Calculated properties

crystal & symmetry & functional & result \\
\hline
Nb$_{3}$Fe$_{3}$Ni$_{3}$InGa$_{2}$ & Imm2 & r2SCAN+rVV10 & unit cell volume (Z = 2) 326.0 Å³ \\
defect chalcopyrite HgAl$_{2}$Te$_{4}$ & - & HSEsol & unit cell volume (14 atoms) 441.4 Å³ \\
LiIn$_{3}$ & I4/mmm & DFT-r2SCAN & unit cell volume (Z = 2) 183.9 Å³ \\
Rb$_{2}$SnSeS$_{2}$ & C2/m & r2SCAN+rVV10 & unit cell volume (24 atoms) 798.7 Å³ \\